DFT results

PBE gives CrSn2 (Fddd) (remark: not the ground state) a magnetic moment of 1.31 μB/formula unit. r2SCAN+U predicts that trigonal PuSc2Ba3O9 (P-3m1) has a total spin moment of 2.00 μB/formula unit. BEEF-vdW gives cubic Ir7Fe (Fm-3m) (remark: not the ground state) a net moment per formula unit of 3.81 μB. PBEsol predicts that tetragonal RuTiSr2O6 (I4/m) has a net magnetic moment of 1.94 μB/formula unit. rev-vdW-DF2 predicts that double perovskite OsCdBa2O6 (remark: another spin order may be lower) has a net magnetic moment of 2.0 μB per formula unit. PBEsol gives Ni6AlSi (P4/mmm) a total magnetic moment per formula unit of 0.59 μB. r²SCAN gives rhombohedral ZnCd4O5 (R3m) a magnetic moment per formula unit of 0.00 μB. r2SCAN+rVV10 gives rhombohedral Pb8PtCs6 (R-3) a magnetic moment per formula unit of 0.00 μB. r²SCAN gives monoclinic Ba2O5S (C2/m) a total magnetization per formula unit of 0.00 Bohr magnetons. r²SCAN gives tetragonal ZnCoHf4 (P4/mmm) (remark: another spin order may be lower) a net moment of 0.84 μB/formula unit. r²SCAN predicts that orthorhombic Mo2TiReTe8 (Pmm2) (remark: another spin order may be lower) has a total magnetic moment per formula unit of 0.73 μB. vdW-DF-cx predicts that V2SSe3 (P3m1) (remark: another spin order may be lower) has a magnetic moment of 1.60 μB per formula unit. r2SCAN+U gives KCr3F9 (Amm2) a total spin moment of 10.00 μB per formula unit. PBE gives Cs3EuAlTe4 (P1) a total magnetic moment of 7.00 μB per formula unit. PBE predicts that tetragonal AlNiFe2 (P4_2/mmc) has a total magnetization per formula unit of 4.58 Bohr magnetons. PBE gives Li5Fe2N4 (I222) a net magnetic moment of 0.00 μB per formula unit. r2SCAN+U predicts that rhombohedral Mo3Cu2O12 (R-3c) has a net magnetic moment of 4.00 μB per formula unit. r2SCAN+U predicts that trigonal CrBe19O20 (P-3m1) has a magnetic moment of 0.00 μB/formula unit. r²SCAN predicts that tetragonal Fe2Ti3Hf (P4/mmm) has a net magnetic moment of 0.35 μB per formula unit. r2SCAN+U gives V(OH)Br (I41md) a magnetic moment per formula unit of 0.00 μB. r²SCAN predicts that tetragonal NbScO4 (I4_1md) has a total spin moment per formula unit of 0.00 μB. r2SCAN+U+rVV10 predicts that orthorhombic SnHfCoO6 (P2_12_12_1) has a net magnetic moment of 0.00 μB/formula unit. r2SCAN+rVV10 predicts that tetragonal Al2Cu3Re (P4/nmm) has a total spin moment of 0.00 μB per formula unit. r²SCAN predicts that Co8Fe4GaSi3 (Pm-3m) has a net magnetic moment of 23.00 μB per formula unit.